Computed values

Q: What does DFT-HSE06 give for AuCuI₄ in #13?
A: The cell volume V is 460.3 Å³, the number of atoms in the cell is 12 and the volume per atom is 38.36 Å³.

Q: What does DFT-r2SCAN give for KCuZrTe3 in Cmcm?
A: The cell volume V (24 atoms) is 715.2 Å³.

Q: What does DFT-HSE06 give for BaSrMo2O8 in C2/c?
A: The cell volume V is 971.5 Å³ and the number of atoms in the cell is 48.

Task: estimate the PET-OMat-S (machine-learned potential) result for FeCoPd4 in P21/m.
Answer: cell volume V (12 atoms) 170.3 Å³ and volume per atom 14.19 Å³